First-principles data

| Crystal | Symmetry | Case | Method | Remark | Result |
|---|---|---|---|---|---|
| strontium sulfoapatite (Sr10(PO4)6S) | - | - | DFT-r2SCAN | - | mean linear thermal expansion (1000 K) 13.2 ppm/K; mean linear thermal expansion (1300 K) 13.3 ppm/K |
| LaY2TaO7 | Cmcm, no. 63 | - | DFT-r2SCAN | - | hole Frohlich coupling 3.88; hole polaron binding 288 meV; hole polaron mass 5.3 m_e; mean longitudinal polar phonon 70 meV |
| PbSnSeTe | Amm2, no. 38 | +2% (010) biaxial strain | DFT-HSE06 | - | calculated band gap 0.20 eV |
| Sr4N2IBr | R-3m, no. 166 | - | r²SCAN+rVV10 shifted to the HSE06 gap | - | refractive index at 589 nm (across c) 2.27; refractive index at 589 nm (along c) 2.32 |
| YAgW2O8 | P2/c, no. 13 | - | DFT-r2SCAN | - | formation energy -2.45 eV/atom |
| MnFe6 | C2/m, no. 12 | - | MACE-MPA-0 (machine-learned potential) | not the ground state | bulk modulus 72 GPa |
| K2HgZn3F12 | C2/m, no. 12 | - | DFT-r2SCAN | - | mean Bader basin volume (K) 22.5 Å³; mean Bader basin volume (Hg) 16.4 Å³; mean Bader basin volume (Zn) 7.8 Å³; mean Bader basin volume (F) 15.1 Å³ |
| MgNiB8O14 | Amm2, no. 38 | - | r²SCAN+U | - | volume 7.5 Å³/atom |